Within DFT (r2SCAN), yttrium iridium silicide (Y3Ir3Si2) (Pnma) is found to have a ħω_p of 1.71 eV, a v_F,rms of 2.18 ×10⁵ m/s, a λ × ρ_0 of 39.4 ×10⁻¹⁶ Ω m², a lowest free-carrier plasma energy of 1.32 eV, a maximum plasma frequency of 2.11 eV and a ρλ product along the best axis of 28.3 ×10⁻¹⁶ Ω m².
Within DFT (r2SCAN), intermetallic Zr8RhPd3 (P4/mmm) is found to have a ħω_p of 3.86 eV, a v_F,rms of 4.07 ×10⁵ m/s, a λ × ρ_0 of 14.5 ×10⁻¹⁶ Ω m², a lowest free-carrier plasma energy of 2.66 eV, a maximum plasma frequency of 4.33 eV and a ρλ product along the best axis of 11.9 ×10⁻¹⁶ Ω m².
intermetallic Sr2PtAu3Sn4 (P-4m2) was studied in DFT (r2SCAN), where its ħω_p equals 5.06 eV, its v_F,rms equals 7.44 ×10⁵ m/s, its λ × ρ_0 equals 15.1 ×10⁻¹⁶ Ω m², its lowest free-carrier plasma energy equals 3.65 eV, its maximum plasma frequency equals 5.63 eV and its ρλ product along the best axis equals 12.1 ×10⁻¹⁶ Ω m².
Within DFT (r2SCAN), Y5P4Se (Immm) is found to have a ħω_p of 3.38 eV, a v_F,rms of 7.65 ×10⁵ m/s, a λ × ρ_0 of 33.8 ×10⁻¹⁶ Ω m², a lowest free-carrier plasma energy of 2.90 eV, a maximum plasma frequency of 3.77 eV and a ρλ product along the best axis of 27.5 ×10⁻¹⁶ Ω m².